{"compound": "ZrTlAl2", "space_group": "#123", "method": "DFT (LDA)", "remark": "doubtful", "mean carrier speed at the Fermi energy [10⁵ m/s]": 5.764}
{"compound": "PtCu3", "space_group": "#221", "system": "-1.5% [110] uniaxial strain", "method": "DFT-HSE06", "remark": "doubtful", "mean carrier speed at the Fermi energy [10⁵ m/s]": 8.364}